When the (0001) surface of Au2Zn3 (P-3m1) (10.6 Å film) is calculated with r²SCAN+D3(BJ), the surface energy is 1.33 J/m².
We ran r²SCAN on the (101) surface of Sr2AlSi2O6N (P-421m) and found that its surface energy is 1.43 J/m².
We ran r²SCAN on the (01-12) surface of TiSi3C4 (P3m1) (remark: may be polar) and found that its surface energy is 2.57 J/m².
We ran r²SCAN on the (110) face of Mg3MnRh4 intermetallic (Im-3m) and found that its surface energy is 1.79 J/m².